DFT results

With r2SCAN+rVV10, we obtain for CdSiAs2 (space group P-42c) a density of 5.08 g/cm³, an energy above competing phases of 58 meV/atom and a cohesive energy of 3.20 eV/atom. As measured, CdSiAs2 (chalcopyrite, I-42d) has a density of 5.12 g/cm³ (from lattice constants).
Calculations on hexagonal Rb3LaTe2O9 (space group No. 194) with DFT-r2SCAN yield a field gradient Vzz (La) of 3.70 ×10²¹ V/m², a field gradient's asymmetry (La) of 0.00, a quadrupole coupling size (La) of 18.4 MHz, a highest NQR line (La) of 3.94 MHz, a field gradient Vzz (Te) of 2.51 ×10²¹ V/m² and a field gradient's asymmetry (Te) of 0.00.
Calculations on orthorhombic CaTeO4 (space group No. 60) with DFT-HSE06 yield a theoretical least direct gap of 4.41 eV.
With PET-OMat-S (machine-learned potential), we obtain for orthorhombic CoNi3Se2S2 (space group No. 35) (superlattice, 1/1 stacking) a bulk modulus of 39 GPa.